First-principles data

1. Pd₄Na₃KP₈ (No. 2): r2SCAN meta-GGA cell volume (16 atoms) 289.6 Å³